First-principles data

Q: What does r2SCAN with HSE06 band edges give for terbium-site magnesium in Tb3ONSe2 (space group C2/m) (crystallographic site 4i, (x, y, z) = (0.19, 0, 0.68)) (remark: further charges may be stable; 4f levels left out)?
A: The acceptor ionization energy (0/−1) is 0.57 eV and the (0/−1) defect level below the bottom of the conduction band is 2.36 eV.

Q: What does DFT-HSE06 give for interstitial oxygen in Ba4Hf3O10 (space group I4/mmm)?
A: The (0/−2) defect level above the top of the valence band is 2.53 eV and the (0/−2) defect level below the bottom of the conduction band is 2.66 eV.

Task: estimate the r2SCAN with HSE06 band edges result for the hydrogen interstitial in terbium(III) sulfide (space group Pnma) (remark: 4f levels left out).
Answer: (+1/−1) defect level above the top of the valence band 1.15 eV and (+1/−1) defect level below the bottom of the conduction band 0.17 eV

Task: estimate the r2SCAN+rVV10 with HSE06 band edges result for a vacant fluorine site in BaBiSe2F (space group P4/nmm) (remark: By its imaginary polar vibration the perfect crystal would distort at 0 K, and these numbers are for the undistorted form).
Answer: (+1/0) defect level above the top of the valence band 1.04 eV and donor ionization energy (+1/0) 0.00 eV